Calculated properties

orthorhombic Ca4Au3In (space group Pmm2, orthorhombic) was studied in DFT (r2SCAN), where its imaginary part of the interband dielectric function at 3 eV equals 6.3 and its imaginary part of the interband dielectric function at 5 eV equals 4.8.
orthorhombic Ba3PtAs4 (space group Immm, orthorhombic) was studied in r²SCAN+rVV10, where its solar absorptivity of the opaque material equals 66 %, its visible light transmission (VLT) through a 10 nm film equals 40 %, its energy width ΔE of the hyperbolic window equals 0.00 eV and its ⟨ε_2^inter⟩ (800–2500 nm) equals 5.5.